DFT results

| Crystal | Symmetry | System | Theory | Result |
|---|---|---|---|---|
| trigonal HgO | P3221 | +0.8% axial strain in the [0001] direction | DFT-LDA | lowest optical phonon at the zone centre (negative if imaginary) 35.07 cm⁻¹ |
| orthorhombic Cd4PbS3Se2 | Imm2 | - | GGA-PBEsol | lowest optical phonon at the zone centre (negative if imaginary) 23.10 cm⁻¹; mean electronic relative permittivity 6.910; long-wavelength refractive index (mean over directions) 2.629 |
| ZrIr5P | P4/mmm | - | GGA-PBEsol | lowest optical phonon at the zone centre (negative if imaginary) 106.4 cm⁻¹; resistivity from phonons at 300 K (in the basal plane) 11.62 μΩ cm; resistivity from phonons at 300 K (along c) 14.23 μΩ cm; electron-phonon coupling constant λ 0.270; electrons' mean free path at 300 K 10.68 nm |
| VWAuPt | Pmmm | - | HSE12s | lowest optical phonon at the zone centre (negative if imaginary) 57.70 cm⁻¹ |
| rhombohedral CdPb2S4Sn | R3m | - | r²SCAN | lowest optical phonon at the zone centre (negative if imaginary) 28.14 cm⁻¹ |
| tetragonal Ba2O5Sc2 | P4/mmm | at a pressure of 3 GPa | rigid-ion Morse (force field) | lowest optical phonon at the zone centre (negative if imaginary) 87.64 cm⁻¹ |
| Ca2AuO2Br | R-3m | - | vdW-DF3-opt2 | lowest optical phonon at the zone centre (negative if imaginary) 72.07 cm⁻¹ |
| SiH3Br | Cmc21 | at 1 GPa | HSE06+D3 | lowest optical phonon at the zone centre (negative if imaginary) 45.07 cm⁻¹ |
| Hg2SeTe | R3m | - | PET-OMat-S (machine-learned potential) | lowest optical phonon at the zone centre (negative if imaginary) 19.66 cm⁻¹ |
| rhombohedral AlNaSe2 | R-3m | - | GGA-PBEsol | lowest optical phonon at the zone centre (negative if imaginary) 114.3 cm⁻¹; mean electronic relative permittivity 6.524; mean lattice thermal conductivity at 300 K 3.781 W/(m K); lattice thermal conductivity across the c axis at 300 K 4.581 W/(m K); lattice thermal conductivity along the c axis at 300 K 2.181 W/(m K); mean lattice thermal conductivity at 300 K with a single isotope of each element 3.844 W/(m K) |
| Hg2Cd2SeTe3 | Fmm2 | - | GGA-PBEsol | lowest optical phonon at the zone centre (negative if imaginary) 24.64 cm⁻¹; mean lattice thermal conductivity at 300 K 1.577 W/(m K); mean lattice thermal conductivity at 300 K with a single isotope of each element 1.582 W/(m K) |
| rhombohedral CO3Rb | R-3c | ε_biax = -3.6% in the (11-20) plane | PET-OMat-S (machine-learned potential) | lowest optical phonon at the zone centre (negative if imaginary) 25.66 cm⁻¹ |